Calculated properties

r²SCAN predicts that Sc2Mg3Zn2 (No. 65) has a ρλ along the worst axis of 44.0 ×10⁻¹⁶ Ω m².